DFT results

AgGaAl₄ [P2₁/m, monoclinic] / r2SCAN / elastic constant (C44) 26.0 GPa / elastic constant (C55) 29.6 GPa / elastic constant (C66) 30.4 GPa / elastic constant (C15) -7.5 GPa / elastic constant (C25) 7.2 GPa / elastic constant (C35) 3.4 GPa
barium trisulfide [P-42₁m, tetragonal] / r2SCAN+rVV10, averaged at 300 K / mean hole mass 1.51 mₑ
CaPd2Ge [Cmcm] / r2SCAN (remark: metallic, and in good metals electrons carry most of the heat) / bulk over shear modulus 2.43 / longitudinal sound speed 3.97 km/s / transverse sound speed 2.05 km/s / mean sound speed 2.29 km/s / Debye temperature 257 K / minimum lattice thermal conductivity 0.64 W/(m K)
BaSrCl₄ [P4/mmm, tetragonal] / mBJ (remark: doubtful) / mean electron mass 0.97 m_e
lithium peroxide [C2/m, monoclinic], -3.6% strain along the [010] axis, no transverse cell relaxation / GAM / energy relative to the unstrained cell 5.551 meV/atom / uniaxial stress, positive in tension -4.339 GPa
diamond-cubic germanium [Fd-3m, cubic], antimony-vacancy complex / r2SCAN / transition level above valence band (-1/-2) 0.23 eV / transition level above valence band (-2/-3) 0.43 eV
NaTl₄Cl₅ [C2/m, monoclinic] / r2SCAN+rVV10 / energy above hull 38 meV/atom / cohesive energy 3.07 eV/atom / density 5.71 g/cm³ / formation energy with spin-orbit coupling -1.293 eV/atom
Hf₄InC₃ [P6₃/mmc, hexagonal] / r2SCAN / density 11.97 g/cm³ / mean distance to the nearest neighbour 2.361 Å / lattice constant a 3.305 Å / lattice constant c 25.36 Å / mean distance from the In site to its 12 nearest neighbours 3.221 Å
beta-molybdenum diboride [R-3m, rhombohedral] / r2SCAN / net moment 0.00 μB/atom
AgCdInS₃ [Cm, monoclinic], self-trapped electron polaron / r2SCAN+rVV10 (remark: no self-trapped carrier was found) / trapping energy 0.00 eV
Hf₂ZrNiPd₃As₄ [Pm, monoclinic] / r2SCAN / mean Bader charge (Hf) 1.74 e / mean Bader charge (Zr) 1.64 e / mean Bader charge (Ni) -0.17 e / mean Bader charge (Pd) -0.48 e / mean Bader charge (As) -0.88 e
KNaTlCl₃ [P2₁/m, monoclinic] / r2SCAN+rVV10 / electrons per atom (filled shells, K 3p) 6.0 / band centre from the valence band top (filled shells, K 3p) -11.77 eV / electrons per atom (filled shells, Tl 6s) 1.9 / band centre from the valence band top (filled shells, Tl 6s) -3.01 eV / electrons per atom (filled shells, Tl 6p) 0.8 / electrons per atom (filled shells, Cl 3p) 5.7
Cs₂Al₂P₂S [C2/m, monoclinic], +2% (001) biaxial strain / PBEsol / volume 27.9 Å³/atom
Fm-3m LiBr(100) on Pm-3m CsPbCl3(100), fit 3 / r2SCAN+rVV10 / work of separation 0.294 J/m² / shortest distance across 2.43 Å / interface dipole 0.939 eV
Rb₃LiNp₂Se₆ [C2/m, monoclinic] / r2SCAN+rVV10 / volume 30.2 Å³/atom
Zn₂TeS [P-4m2, tetragonal] / HSE06 + spin-orbit coupling / undoped Seebeck coefficient (a, 900 K) -344 μV/K / undoped Seebeck coefficient (c, 900 K) -703 μV/K